Computed values

NiRhF₄ (P1̄, triclinic)
functional: HSE06
calculated band gap: 3.06 eV

MoS₂ (molybdenum disulfide), Clᵢ migration, bulk 2H, singly negative
functional: RPA+ on HSE06's orbitals
remark: r2SCAN's barrier changed by -0.26 eV from the smaller supercell to the larger, so it may not be converged in the cell's size; r2SCAN's value in the smaller cell, where this and the later corrections are taken, differs from the larger cell's by 0.25 eV; The program warned of gap_may_close; this method missed its lab check
migration barrier (within the (0 0 1) plane): 1.25 eV